When electrons in the conduction band of orthorhombic GaIn<sub>3</sub>O<sub>6</sub> [Cmc2<sub>1</sub>] is calculated with HSE06 with spin–orbit coupling, the S at carrier concentration 1e+18 cm⁻³ and T = 300 K is -297 μV K⁻¹, the S at carrier concentration 1e+19 cm⁻³ and T = 300 K is -123 μV K⁻¹ and the S at carrier concentration 1e+20 cm⁻³ and T = 300 K is -32 μV K⁻¹.
When cubic MgGeF<sub>6</sub> [Fm-3m] (in the unit cell of MgTiF<sub>6</sub>) is calculated with SOGGA, the lowest optical phonon frequency at Γ (imaginary shown as negative) is 40.04 cm⁻¹, the average high-frequency dielectric constant is 1.927, the long-wavelength refractive index n<sub>∞</sub> averaged over polarisation directions is 1.388 and the double refraction (n<sub>e</sub> − n<sub>o</sub>) is 0.000.
When monoclinic BeCaSiO<sub>4</sub> [Cc] is calculated with r²SCAN, the cell volume per atom is 11.0 Å3/atom.
We ran r²SCAN on orthorhombic Cu<sub>11</sub>Sb<sub>3</sub> [Amm2] and found that its mean atoms-in-molecules (AIM) charge on Cu is 0.02 e and its mean atoms-in-molecules (AIM) charge on Sb is -0.07 e.
When TbMg(110) [Pm-3m] deposited on ZnSiAs<sub>2</sub>(110) [I-42d] is calculated with r²SCAN+rVV10 (remark: this method failed a lab check: work of separation), the work of separation per unit area is 2.31 J m⁻².
When cubic AlNiFeMn [F-43m] is calculated with r²SCAN with spin–orbit coupling, the orbital magnetic moment of manganese with spins along the a axis is 0.010 μB, the orbital magnetic moment of iron with spins along the a axis is 0.007 μB and the orbital magnetic moment of nickel with spins along the a axis is 0.023 μB.
We ran r²SCAN-L on Zn2InP2 [I4/mmm] and found that its electronic density of states near the Fermi level (within about 0.2 eV) is 0.388 states/eV per atom.
When orthorhombic GaIn<sub>2</sub>TlTe<sub>4</sub> [I222] is calculated with r²SCAN, the crystal density is 6.46 g/cm³, the energy relative to competing phases is 57 meV/atom and the energy of cohesion is 2.77 eV per atom.
When a VIr<sub>3</sub>(110) [Pm-3m]/AlN(11-20) [P6<sub>3</sub>mc] Schottky contact is calculated with r²SCAN+rVV10 with HSE06 band edges (remark: this method failed a lab check: a barrier's change between two metals on one substrate), the Schottky barrier height for electrons is 3.25 eV and the Schottky barrier height for holes is 2.40 eV.
We ran r²SCAN on tetragonal Rh<sub>5</sub>ZrP [P4/mmm] and found that its compression modulus is 234 GPa.
We ran r²SCAN on orthorhombic Bi<sub>4</sub>Ba<sub>5</sub> [Cmce] (at 2 GPa) and found that its cell length a is 17.75 Å, its cell parameter along the b axis is 9.078 Å, its lattice constant c is 9.118 Å, its crystal density is 6.882 g/cm³, its ⟨d<sub>NN</sub>⟩ is 3.398 Å and its shortest Bi nearest-neighbour distance is 3.045 Å.
When monoclinic SnFeLaSrO<sub>6</sub> [Pc] (temperature: 300 K) is calculated with r²SCAN+U, the phonon thermal conductivity is 4.2 W/m·K, the lattice thermal conductivity κ<sub>pure</sub> of isotopically pure material is 4.2 W/m·K, the phonon thermal conductivity κ<sub>ph</sub> in grains of size 100 nm is 2.7 W/m·K, the lattice thermal diffusivity is 1.6 mm²/s, the volumetric heat capacity at constant volume is 2.64 MJ/(m³ K) and the heat-capacity-weighted mean anharmonic linewidth relative to frequency (%) is 2.8.
When orthorhombic SnAg<sub>2</sub>Te<sub>3</sub> [Cmc2<sub>1</sub>] is calculated with r²SCAN+rVV10, the compression modulus is 43 GPa.
We ran HSE06 on rhombohedral CrMn<sub>3</sub>Na<sub>4</sub>Se<sub>8</sub> [R-3m] and found that its theoretical single-spin-channel band gap is 2.78 eV.
We ran PBEsol on tetragonal Ni<sub>3</sub>Ge [I4/mmm] and found that its lowest optical phonon frequency at Γ (imaginary shown as negative) is 188.1 cm⁻¹.
When LaSe(100) [Fm-3m] deposited on BaSe<sub>3</sub>(100) [P-42<sub>1</sub>m] is calculated with r²SCAN+rVV10, the shortest interatomic distance across the interface is 2.81 Å and the interface dipole barrier is -2.93 eV.
We ran r²SCAN on orthorhombic AuPtSr<sub>2</sub> [Amm2] and found that its Re ε<sub>r</sub> at 633 nm wavelength is 3.9 and its imaginary part of the dielectric constant at a wavelength of 633 nm is 12.
When trigonal MgS<sub>2</sub>O<sub>6</sub>F<sub>2</sub> [P-3] is calculated with r²SCAN+rVV10, the electron effective mass m* is 0.60 m_e.
When monoclinic C<sub>8</sub>H<sub>6</sub>O<sub>2</sub> [P2<sub>1</sub>/c] is calculated with GW (G0W0@PBEsol), the theoretical energy band gap is 5.01 eV.
We ran r²SCAN on YNiCuIn [F-43m] and found that its mean atoms-in-molecules (AIM) basin volume for Y is 14.4 Å^3, its mean atoms-in-molecules (AIM) basin volume for Ni is 17.7 Å^3, its mean atoms-in-molecules (AIM) basin volume for Cu is 16.9 Å^3 and its mean atoms-in-molecules (AIM) basin volume for In is 20.7 Å^3.
When GaBNP [P3m1] is calculated with AM05 (remark: doubtful: it includes the strain energy of another functional's geometry), the E<sub>f</sub> is -0.08 eV per atom.
When monoclinic PtHfSrBaO<sub>6</sub> [Cm] is calculated with MS0 (remark: doubtful), the hole conductivity effective mass (directional harmonic mean) is 2.127 m_e.
When ScNiGa2 [Cmcm] is calculated with r²SCAN, the scandium electric field gradient (V<sub>zz</sub>) is -2.14 ×10²¹ V/m², the electric field gradient asymmetry η at the scandium nucleus is 0.80, the Sc quadrupolar coupling constant C<sub>Q</sub> (absolute value) is 11.4 MHz, the Sc NQR frequency ν<sub>NQR</sub> (highest line) is 2.27 MHz, the nickel electric field gradient (V<sub>zz</sub>) is 2.84 ×10²¹ V/m² and the electric field gradient asymmetry η at the nickel nucleus is 0.44.
We ran r²SCAN with HSE06 band edges on a zinc-for-copper substitution (Zn<sub>Cu</sub>) in tetragonal CuPN<sub>2</sub> [I-42d] (in equilibrium with the competing phases the host would decompose into) and found that its ΔH<sub>f</sub> (E<sub>F</sub> = E<sub>VBM</sub> + E<sub>g</sub>/2) is 1.44 eV.
We ran PBEsol on Sb substituting for Ge in ZrGe [Pnma] (1 in 16) and found that its electronic density of states near the Fermi level (within about 0.4 eV) is 0.331 states/eV per atom.
We ran r²SCAN+rVV10 on tetragonal BiMgK [P4/nmm] and found that its potassium electric field gradient (V<sub>zz</sub>) is 0.39 ×10²¹ V/m², its electric field gradient asymmetry η at the potassium nucleus is 0.00, its K quadrupolar coupling constant C<sub>Q</sub> (absolute value) is 0.563 MHz, its K NQR frequency ν<sub>NQR</sub> (highest line) is 0.282 MHz, its magnesium electric field gradient (V<sub>zz</sub>) is 0.168 ×10²¹ V/m² and its electric field gradient asymmetry η at the magnesium nucleus is 0.00.
We ran r²SCAN on Ca2PdGa3 [Cm] and found that its mean atoms-in-molecules (AIM) basin volume for Ca is 14.1 Å^3, its mean atoms-in-molecules (AIM) basin volume for Pd is 26.4 Å^3 and its mean atoms-in-molecules (AIM) basin volume for Ga is 23.2 Å^3.
When orthorhombic Ag<sub>2</sub>CaSiS<sub>4</sub> [I222] is calculated with r²SCAN, the mean atoms-in-molecules (AIM) charge on Ag is 0.41 e, the mean atoms-in-molecules (AIM) charge on Ca is 1.59 e, the mean atoms-in-molecules (AIM) charge on Si is 2.69 e and the mean atoms-in-molecules (AIM) charge on S is -1.27 e.
When orthorhombic Co<sub>3</sub>Si [Pmmn] is calculated with r²SCAN, the spontaneous magnetization is 1.11 T and the spin polarization at the Fermi level is -67 %.
When monoclinic Au<sub>6</sub>ScY<sub>2</sub> [C2/m] is calculated with r²SCAN, the unscreened Drude ħω_p is 3.53 eV, the minimum principal-axis bare plasma energy ħω_p,min is 3.29 eV, the position of the lowest plasmon resonance is 11.38 eV, the Q<sub>LSP</sub> (−ε′/ε″) at 633 nm is 0.03, the fraction of incident sunlight absorbed by an opaque specimen is 45 % and the visible transmittance T<sub>vis</sub> at a film thickness of 10 nm is 33 %.
We ran r²SCAN with spin–orbit coupling on p-type carriers in triclinic SrGe<sub>2</sub>O<sub>5</sub> [P-1] and found that its S at carrier concentration 1e+18 cm⁻³ and T = 300 K is 722 μV K⁻¹, its S at carrier concentration 1e+19 cm⁻³ and T = 300 K is 524 μV K⁻¹, its S at carrier concentration 1e+20 cm⁻³ and T = 300 K is 327 μV K⁻¹ and its S at carrier concentration 1e+21 cm⁻³ and T = 300 K is 137 μV K⁻¹.
We ran HSE06 on C21H15NO3 [P-1] and found that its theoretical energy band gap is 2.75 eV.